DFT results

r²SCAN+rVV10 run on K₂SrMgBi₂ (space group Pmc2₁) finished: cell volume V (Z = 2) = 420.5 Å³
r²SCAN+D3(BJ)-ATM run on Ga4Se3S (space group Cm) finished: unit-cell volume = 383.7 Å³, number of formula units Z = 2, volume per atom = 23.98 Å³
r²SCAN+rVV10 run on Ta2NbBi (space group I4/mmm) finished: unit cell volume = 705.3 Å³, number of atoms in the cell = 32, volume per atom = 22.04 Å³
LDA run on Ag₂CuSbSe₄ (space group I-4) finished: volume of the unit cell = 392.7 Å³, number of formula units Z = 2
r²SCAN+D3(BJ) run on monoclinic HfO2 (space group P21/c) finished: volume of the unit cell = 137.3 Å³, number of atoms in the cell = 12, volume per atom = 11.44 Å³
LDA run on FeIr₂Ga₃ (space group P4/mmm) finished: volume of the conventional unit cell (6 atoms) = 76.62 Å³
HSE06 run on CaV3O8 (space group C2/m) finished: conventional cell volume = 322.1 Å³, number of formula units Z = 2
r²SCAN run on NaLi3Ti4B12 (space group R-3m) finished: unit cell volume (hexagonal axes, 120 atoms) = 1253 Å³, volume per atom = 10.44 Å³
GGA-PBEsol run on Zr₃Bi₂P (space group Cmcm) finished: unit cell volume = 526.9 Å³, number of atoms in the cell = 24
r²SCAN run on MgAlB4 (space group P6/mmm) finished: conventional cell volume = 53.40 Å³, number of formula units Z = 1
rigid-ion Morse (force field) run on argutite (GeO₂) finished: cell volume V = 56.42 Å³, number of formula units Z = 2
r²SCAN+rVV10 run on Tl₅Te₂Br (space group I4/mcm) finished: unit cell volume (32 atoms) = 1050 Å³
GGA-PBEsol run on Pb₃Nb₂O₈ (space group R-3m) finished: conventional cell volume (hexagonal axes) = 620.6 Å³, number of formula units Z = 3
r²SCAN run on RhAs2O6 (space group C2/m) finished: unit-cell volume = 185.4 Å³, number of formula units Z = 2
r²SCAN+rVV10 run on Cu₂GeSeS₂ (space group Imm2) finished: unit cell volume = 229.0 Å³, number of atoms in the cell = 12, volume per atom = 19.08 Å³
MACE-MPA-0 (machine-learned potential) run on La₂BiAlO₆ (space group P-6m2) finished: unit-cell volume = 160.4 Å³, number of atoms in the cell = 10